Computed values

Ba2BiCu4O8 in Cmmm by r2SCAN+U → g(EF) 0.16 per eV per atom
monoclinic P2 S3 Sc6 Zn1 in C2/m, No. 12 by r2SCAN → g(EF) 0.35 per eV per atom
tetragonal Co1 Ir3 P4 Y2 in P-4m2, No. 115 by r2SCAN → g(EF) 0.41 per eV per atom
orthorhombic Ca1 In1 Pt1 in Pnma, No. 62 by r2SCAN → g(EF) 0.42 per eV per atom
hexagonal Co1 Nb6 Sn2 in P-62m, No. 189 by r2SCAN → g(EF) 0.48 per eV per atom
trigonal Bi1 Nb6 S8 in P-3, No. 147 by r2SCAN → g(EF) 0.33 per eV per atom
MnZn6Ga in Amm2 by r2SCAN → g(EF) 0.31 per eV per atom
Ti4RuBi2 in I4/mcm by r2SCAN → g(EF) 0.47 per eV per atom
orthorhombic Nb1 Sb1 Sn1 in Fmmm, No. 69 by r2SCAN → g(EF) 0.31 per eV per atom
monoclinic Mg1 P2 Pd3 in C2/m, No. 12 by r2SCAN → g(EF) 0.28 per eV per atom
tetragonal ordered BaIn3.5Ga0.5 in P-4m2, No. 115 by r2SCAN → g(EF) 0.28 per eV per atom
Hf4MnPd in P4/mmm by r2SCAN → g(EF) 0.88 per eV per atom
monoclinic Au5 Fe2 Pd5 in C2/m, No. 12 by r2SCAN → g(EF) 0.52 per eV per atom
tetragonal Ba1 In2 Pd1 Zn1 in P4/nmm, No. 129 by r2SCAN → g(EF) 0.64 per eV per atom
tetragonal Al8 Ge1 in I4/mmm, No. 139 by r2SCAN → g(EF) 0.37 per eV per atom
La4CoCu in P21/m by r2SCAN → g(EF) 1.01 per eV per atom